## AgIn5S8 [P-42m], absolute temperature 300 K
r2SCAN+rVV10 results
frequency at 50% cumulative lattice thermal conductivity: 32 cm⁻¹
frequency at 90% cumulative lattice thermal conductivity: 87 cm⁻¹

## F-43m GaSb(110) on Fm-3m BaS(100)
r2SCAN+rVV10 with HSE06 band edges results
band offset VBM(GaSb) − VBM(BaS): 1.81 eV
band offset CBM(GaSb) − CBM(BaS): -0.646 eV

## Li3ScRh2O6 [C2/m]
r²SCAN results
CBM effective mass: 1.90 m₀

## VNi14Sn [P4/mmm]
r²SCAN results
V magnetic moment: -0.93 Bohr magnetons

## Ni3Pd4 [R-3m], (0001) surface
r²SCAN results
specific surface energy: 1.2 J/m²

## cubic PbTiO3(100)/hexagonal MoSe2(0001) interface
r2SCAN+rVV10 with HSE06 band edges results
band offset VBM(PbTiO3) − VBM(MoSe2): -0.200 eV
band offset CBM(PbTiO3) − CBM(MoSe2): 1.11 eV

## NiAs-type TiS
r²SCAN results
intraband plasma frequency Ω_p: 3.4 eV
rms Fermi velocity: 0.27 ×10⁶ m/s
DOS at E_F summed over both spin channels: 0.86 per eV per atom
electron-phonon coupling strength: 0.56
λ_tr: 0.60
phonon energy at 50% of the integrated transport EPC strength λ_tr: 23 meV

## HfRhPdSn [F-43m], (1 1 0) surface plane, slab thickness = 9.2 Å
HSE06 results
density of states within about 0.2 eV of the Fermi energy: 0.467 states/eV per atom

## Sr2Rh4SnGe3 [P-4m2]
r²SCAN results
unscreened Drude plasma frequency ħω_p: 3.61 eV
lowest principal unscreened plasma frequency: 2.15 eV
energy of the lowest plasmon mode: 13.85 eV
−Re(ε)/Im(ε) at a wavelength of 633 nm: 0.54
total solar absorptance of an opaque surface: 39 %
T_vis of a 10 nm film: 35 %

## B1 MgO(100) grown on trigonal Hf2N2S(0001)
r2SCAN+rVV10 results
work of separation (WoS): 1.20 J/m²
shortest interatomic distance across the interface: 2.17 angstrom
potential step due to the interface dipole: -1.85 eV

## WCrRh6 [P-6m2]
r²SCAN results
N(E_F) including spin-orbit coupling: 0.85 per eV per atom
cohesive energy E_c including the spin-orbit interaction: 5.53 eV per atom

## Mg2FeRh4Sn [P4/mmm]
r²SCAN results
DOS(E_F): 0.21 per eV per atom

## Rb2PbTe3O12 [R-3m]
r2SCAN shifted to the HSE06 gap results
n_∞: 1.89
electronic dielectric constant: 3.56
589 nm refractive index: 1.95
birefringence in the long-wavelength limit: 0.001
optical birefringence at 589 nm: 0.007
direct optical absorption onset E_onset at 1 μm⁻¹: 3.16 eV

## BaCaMgAsP [Cmc2_1], point defect C_{P}
HSE06 results
(-1/0) charge transition level above the VBM: 0.66 eV
(-1/0) charge transition level below the CBM: 0.65 eV

## Rb2HfCl2I4 [C2/m], uniaxial strain ε = +0.5% along [100]
LAK results
calculated direct gap E_g,dir: 2.865 eV

## CaTaWO6 [P42nm], at 600 K
r2SCAN+U results
lattice thermal conductivity κ_L in the a direction: 3.6 W/(m·K)
lattice thermal conductivity along [010]: 3.6 W/(m·K)
lattice thermal conductivity along [001]: 3.0 W/(m·K)

## Y2NiCu3 [Pmm2]
r²SCAN results
L* (CIELAB colour): 80
CIE 1976 a* coordinate: 3
color parameter b*: 2
C* (CIELAB color): 4

## Ag3Mg2PtO6 [C2/m]
r²SCAN results
shear modulus: 38.7 GPa
modulus of elasticity in tension: 105 GPa
Poisson's ratio: 0.36
density ρ: 7.35 g/cm3
K: 121 GPa
universal anisotropic index: 4.4

## Ca5Al6O14 [Cmc2_1]
r²SCAN results
switching energy barrier ΔE (upper limit): 301 meV/atom
potential-well depth of the polar phase (upper limit): 99.9 meV/atom
energy of the nonpolar reference structure relative to the polar phase: 99.9 meV/atom

## Cd3TeS2 [Cc]
r2SCAN+rVV10 results
density ρ: 5.25 g/cm3
E_hull (compound itself excluded from the hull): 21 meV/atom
cohesive energy per atom: 2.78 eV per atom

## Ag2YAsO4 [P2/m]
r²SCAN results
Ag-site bond length averaged over the 6 nearest neighbours: 2.594 angstrom

## CoPt4 [R-3m]
r²SCAN results
maximum ρλ over the transport axes: 19.0 ×10⁻¹⁶ Ω m²

## PdNiIn [P4/nmm]
SevenNet-l3i5 (machine-learned potential) results
lowest ω_opt(Γ) (< 0 if imaginary): 45.49 cm⁻¹

## SrHfO3/BaSnO3 on BaSnO3(001)
a dielectric-dependent hybrid + SOC results
band offset VBM(SrHfO3) − VBM(BaSnO3): 0.031 eV
calculated bandgap of SrHfO3: 6.383 eV
calculated bandgap of BaSnO3: 3.031 eV